Task: estimate the r²SCAN+rVV10 result for ScTeSe (Cmcm).
Answer: zz component of the Sc electric-field-gradient tensor in its principal axis system 1.07 ×10²¹ V/m², (V_xx − V_yy)/V_zz at the Sc site 0.01, magnitude of the Sc quadrupole coupling constant 5.67 MHz, Sc NQR frequency ν_NQR (highest line) 1.22 MHz, zz component of the Te electric-field-gradient tensor in its principal axis system 62.1 ×10²¹ V/m² and (V_xx − V_yy)/V_zz at the Te site 0.31

Q: What does r2SCAN give for the yttrium tungsten zinc carbide Y2W4Zn3C3 (C2/c)?
A: The zz component of the Y electric-field-gradient tensor in its principal axis system is 8.48 ×10²¹ V/m² and the (V_xx − V_yy)/V_zz at the Y site is 0.44.

Task: estimate the r2SCAN result for BaSrMo2O8 (I-4m2).
Answer: zz component of the Ba electric-field-gradient tensor in its principal axis system 5.01 ×10²¹ V/m², (V_xx − V_yy)/V_zz at the Ba site 0.00, magnitude of the Ba quadrupole coupling constant 28.6 MHz, Ba NQR frequency ν_NQR (highest line) 14.3 MHz, zz component of the Sr electric-field-gradient tensor in its principal axis system 1.58 ×10²¹ V/m² and (V_xx − V_yy)/V_zz at the Sr site 0.00

Task: estimate the r2SCAN result for La4SnGeO (Cmcm).
Answer: zz component of the O electric-field-gradient tensor in its principal axis system 1.05 ×10²¹ V/m², (V_xx − V_yy)/V_zz at the O site 0.23, magnitude of the O quadrupole coupling constant 0.649 MHz and O NQR frequency ν_NQR (highest line) 0.193 MHz

Q: What does r²SCAN+rVV10 give for C6H4BCl3N2Se (C2/m)?
A: The zz component of the B electric-field-gradient tensor in its principal axis system is -0.35 ×10²¹ V/m², the (V_xx − V_yy)/V_zz at the B site is 0.57, the magnitude of the B quadrupole coupling constant is 0.346 MHz, the B NQR frequency ν_NQR (highest line) is 0.182 MHz, the zz component of the Se electric-field-gradient tensor in its principal axis system is 47.7 ×10²¹ V/m² and the (V_xx − V_yy)/V_zz at the Se site is 0.61.

Task: estimate the r2SCAN result for ScZrPd2 (P4/mmm).
Answer: zz component of the Sc electric-field-gradient tensor in its principal axis system -0.15 ×10²¹ V/m², (V_xx − V_yy)/V_zz at the Sc site 0.00, magnitude of the Sc quadrupole coupling constant 0.799 MHz, Sc NQR frequency ν_NQR (highest line) 0.171 MHz, zz component of the Pd electric-field-gradient tensor in its principal axis system 0.19 ×10²¹ V/m² and (V_xx − V_yy)/V_zz at the Pd site 0.00

Q: What does r2SCAN give for the cesium thallium calcium fluoride CsTlCaF6 (Imma)?
A: The zz component of the Ca electric-field-gradient tensor in its principal axis system is -3.40 ×10²¹ V/m², the (V_xx − V_yy)/V_zz at the Ca site is 0.28, the magnitude of the Ca quadrupole coupling constant is 3.35 MHz and the Ca NQR frequency ν_NQR (highest line) is 0.712 MHz.

Task: estimate the r2SCAN result for the silver rhodium tin sulfide AgRhSnS4 (Imma).
Answer: zz component of the Ag electric-field-gradient tensor in its principal axis system 4.02 ×10²¹ V/m², (V_xx − V_yy)/V_zz at the Ag site 0.64, zz component of the Rh electric-field-gradient tensor in its principal axis system 1.54 ×10²¹ V/m², (V_xx − V_yy)/V_zz at the Rh site 0.52, zz component of the Sn electric-field-gradient tensor in its principal axis system -7.32 ×10²¹ V/m² and (V_xx − V_yy)/V_zz at the Sn site 0.37

Q: What does r2SCAN give for PtCuAl (Fdd2)?
A: The zz component of the Cu electric-field-gradient tensor in its principal axis system is -3.81 ×10²¹ V/m², the (V_xx − V_yy)/V_zz at the Cu site is 0.98, the magnitude of the Cu quadrupole coupling constant is 20.3 MHz, the Cu NQR frequency ν_NQR (highest line) is 11.7 MHz, the zz component of the Al electric-field-gradient tensor in its principal axis system is 1.28 ×10²¹ V/m² and the (V_xx − V_yy)/V_zz at the Al site is 0.91.

Q: What does r2SCAN give for Sc5Rh6In (Immm)?
A: The zz component of the In electric-field-gradient tensor in its principal axis system is 0.20 ×10²¹ V/m², the (V_xx − V_yy)/V_zz at the In site is 0.08, the magnitude of the In quadrupole coupling constant is 3.72 MHz and the In NQR frequency ν_NQR (highest line) is 0.619 MHz.

Task: estimate the r²SCAN+rVV10 result for La3Ge2S8I (C2/c).
Answer: zz component of the Ge electric-field-gradient tensor in its principal axis system -2.30 ×10²¹ V/m², (V_xx − V_yy)/V_zz at the Ge site 0.49, magnitude of the Ge quadrupole coupling constant 10.9 MHz, Ge NQR frequency ν_NQR (highest line) 1.78 MHz, zz component of the I electric-field-gradient tensor in its principal axis system -18.3 ×10²¹ V/m² and (V_xx − V_yy)/V_zz at the I site 0.48

Task: estimate the r²SCAN+rVV10 result for BiSbS3 (Pnma).
Answer: zz component of the Bi electric-field-gradient tensor in its principal axis system 14.8 ×10²¹ V/m², (V_xx − V_yy)/V_zz at the Bi site 0.56, magnitude of the Bi quadrupole coupling constant 151 MHz, Bi NQR frequency ν_NQR (highest line) 24.5 MHz, zz component of the Sb electric-field-gradient tensor in its principal axis system -22.6 ×10²¹ V/m² and (V_xx − V_yy)/V_zz at the Sb site 0.03

Task: estimate the r2SCAN result for Mg2RhSi (P63/mmc).
Answer: zz component of the Mg electric-field-gradient tensor in its principal axis system -0.05 ×10²¹ V/m², (V_xx − V_yy)/V_zz at the Mg site 0.00, magnitude of the Mg quadrupole coupling constant 0.264 MHz, Mg NQR frequency ν_NQR (highest line) 0.079 MHz, zz component of the Rh electric-field-gradient tensor in its principal axis system -0.69 ×10²¹ V/m² and (V_xx − V_yy)/V_zz at the Rh site 0.00

Task: estimate the r2SCAN result for the lead palladium fluoride PbPdF5 (C2/c).
Answer: zz component of the Pb electric-field-gradient tensor in its principal axis system -3.34 ×10²¹ V/m² and (V_xx − V_yy)/V_zz at the Pb site 0.81

Q: What does r²SCAN+rVV10 give for the bismuth antimonide Bi11Sb (Cm)?
A: The zz component of the Sb electric-field-gradient tensor in its principal axis system is -5.79 ×10²¹ V/m², the magnitude of the Sb quadrupole coupling constant is 76.1 MHz and the Sb NQR frequency ν_NQR (highest line) is 22.8 MHz.

Q: What does r²SCAN+U+rVV10 give for CdCl2-type CoCl2 (R-3m)?
A: The zz component of the Co electric-field-gradient tensor in its principal axis system is 9.12 ×10²¹ V/m², the (V_xx − V_yy)/V_zz at the Co site is 0.00, the magnitude of the Co quadrupole coupling constant is 92.6 MHz, the Co NQR frequency ν_NQR (highest line) is 19.8 MHz, the zz component of the Cl electric-field-gradient tensor in its principal axis system is -2.33 ×10²¹ V/m² and the (V_xx − V_yy)/V_zz at the Cl site is 0.00.